DFT results

calcium silicon nitride (CaSiN₂) (I4̄2d) | PBEsol ΔSCF | Stokes shift ΔS for Ce³⁺ ions 0.17 eV